Calculated properties

Compound; Symmetry; Case; Functional; Remark; Result
MoAs2Te2; P3m1; -; r²SCAN; -; net magnetization 0.00 μ_B/atom
α-Ga4GeO8; C2/m; -; r²SCAN; -; "calculated largest spacing between adjacent energy levels near the Fermi level 3.063 eV; calculated HOMO-LUMO gap 3.063 eV"
Sc2PtAuGe2; P3m1; -; PBEsol with spin–orbit coupling; -; "total e–ph coupling constant 0.28; proportion of the total e-ph coupling strength λ carried by the three lowest-lying branches 33 %; superconducting Tc 0.00 K; superconducting Tc from anisotropic theory 0.00 K; electronic specific heat coefficient γ including electron-phonon enhancement 5.5 mJ/(K² mol of formula units); density of states at the Fermi level for both spins 0.31 per eV per atom"
HgZnS2; Cm; -; GAM; -; electron band mass 0.13 mₑ
Sr2MgNi4Ge3; P-4m2; -; r²SCAN; -; "unscreened Drude ħω_p 4.11 eV; minimum unscreened plasma energy over polarizations 3.38 eV; first (lowest) plasmon energy 14.00 eV; localized surface plasmon resonance quality factor −ε1/ε2 at 633 nm 0.54; solar absorptance of an opaque sample 39 %; daylight transmittance of a 10 nm film 39 %"
Na2AsTe2; P212121; -; r2SCAN+rVV10; -; energy separation between the two highest valence bands 0.00 eV
LaEuPt2; Amm2; -; r²SCAN; -; Fermi-level density of states g(EF) in the presence of SOC 0.87 per eV per atom
Sc4PdAl12; Im-3m; -; r²SCAN; -; "reflectivity at 450 nm 53 %; reflectivity at 550 nm 60 %; reflectivity at 633 nm 61 %; reflectivity at 650 nm 61 %"
Sr4PdO6; R-3c; -; r²SCAN; -; ΔHf -2.44 eV atom⁻¹
Sr4Ca3; Immm; -; r²SCAN; -; "Sr 4d projected DOS at the Fermi level (states/eV per Sr atom) 0.40; Ca 3d projected DOS at the Fermi level (states/eV per Ca atom) 0.21"
Hg2Zn5Se2Te5; P1; neutral selenium vacancy (next to 1 Hg and 3 Zn), 28-atom host supercell; HSE06; doubtful: a label or description may not fit the structure that was computed; "calculated largest spacing between adjacent energy levels near the Fermi level 1.438 eV; calculated HOMO-LUMO gap 1.438 eV"
Mg3VO4; Pm-3m; temperature: 300; Boltzmann equation in r2SCAN+U; -; "average frequency-normalised phonon broadening at room temperature from r2SCAN+U Boltzmann transport calculations 0.68 %; proportion of κ_lat due to intermode phonon tunnelling at room temperature (Boltzmann transport, r²SCAN+U) 1.31 %"